Sr10O(PO4)6 [P3] / r²SCAN (remark: signs depend on the cell's orientation) / frequency-doubling coefficient d33 1.36 pm/V / frequency-doubling coefficient d11 -0.87 pm/V / frequency-doubling coefficient d22 0.23 pm/V / frequency-doubling coefficient d31 -0.03 pm/V
LiClO4·3H2O [P63mc] / r²SCAN (remark: signs depend on the cell's orientation) / frequency-doubling coefficient d33 -0.34 pm/V / frequency-doubling coefficient d31 0.29 pm/V
Ba4GeSiS8 [Pmc21] / r²SCAN (remark: signs depend on the cell's orientation) / frequency-doubling coefficient d33 -0.87 pm/V / frequency-doubling coefficient d32 0.73 pm/V / frequency-doubling coefficient d31 -0.72 pm/V
Ag4CdGe2S7 [Cc] / r²SCAN (remark: signs depend on the cell's orientation) / frequency-doubling coefficient d11 33.4 pm/V / frequency-doubling coefficient d31 20.9 pm/V / frequency-doubling coefficient d33 -19.1 pm/V / frequency-doubling coefficient d12 -14.1 pm/V / frequency-doubling coefficient d13 7.14 pm/V / frequency-doubling coefficient d32 -5.94 pm/V
Bi7Ta3O18 [P1] / r²SCAN (remark: signs depend on the cell's orientation) / frequency-doubling coefficient d32 -1.42 pm/V / frequency-doubling coefficient d12 1.10 pm/V / frequency-doubling coefficient d13 0.90 pm/V / frequency-doubling coefficient d11 -0.88 pm/V / frequency-doubling coefficient d31 -0.59 pm/V / frequency-doubling coefficient d33 -0.58 pm/V
LaTa7O19 [P-6c2] / r²SCAN (remark: signs depend on the cell's orientation) / frequency-doubling coefficient d22 -0.44 pm/V
tetragonal LiNH2 / r²SCAN (remark: signs depend on the cell's orientation) / frequency-doubling coefficient d14 -0.35 pm/V / frequency-doubling coefficient d31 0.15 pm/V
BaMgO2 [P3121] / r²SCAN (remark: signs depend on the cell's orientation) / frequency-doubling coefficient d11 2.52 pm/V
Ca2W3O8 [Cm] / r²SCAN (remark: signs depend on the cell's orientation) / frequency-doubling coefficient d32 13.9 pm/V / frequency-doubling coefficient d13 -13.5 pm/V / frequency-doubling coefficient d31 7.71 pm/V / frequency-doubling coefficient d33 6.88 pm/V / frequency-doubling coefficient d11 -2.56 pm/V / frequency-doubling coefficient d12 -1.87 pm/V
Ca4LuO(BO3)3 [Cm] / r²SCAN (remark: signs depend on the cell's orientation) / frequency-doubling coefficient d12 1.77 pm/V / frequency-doubling coefficient d32 1.09 pm/V / frequency-doubling coefficient d11 -0.78 pm/V / frequency-doubling coefficient d13 -0.76 pm/V / frequency-doubling coefficient d31 -0.64 pm/V / frequency-doubling coefficient d33 -0.56 pm/V
CaTaO2N [Pmc21] / r²SCAN (remark: signs depend on the cell's orientation) / frequency-doubling coefficient d33 -26.2 pm/V / frequency-doubling coefficient d32 -4.02 pm/V / frequency-doubling coefficient d31 -3.56 pm/V
Mg2Cd3TeS4 [I-4m2] / r²SCAN (remark: signs depend on the cell's orientation) / frequency-doubling coefficient d31 -9.75 pm/V
Cu2InGaS4 [I-4] / r²SCAN (remark: signs depend on the cell's orientation) / frequency-doubling coefficient d31 -21.8 pm/V / frequency-doubling coefficient d14 -9.00 pm/V
Ag2InAsS4 [P1] / r²SCAN (remark: signs depend on the cell's orientation) / frequency-doubling coefficient d33 36.3 pm/V / frequency-doubling coefficient d32 -34.3 pm/V / frequency-doubling coefficient d16 -30.3 pm/V / frequency-doubling coefficient d12 -17.8 pm/V
15R-SiC [R3m] / r²SCAN (remark: signs depend on the cell's orientation) / frequency-doubling coefficient d33 9.82 pm/V / frequency-doubling coefficient d31 -5.75 pm/V / frequency-doubling coefficient d22 1.61 pm/V
half-Heusler TaRuSb / r²SCAN (remark: signs depend on the cell's orientation) / frequency-doubling coefficient d14 38.8 pm/V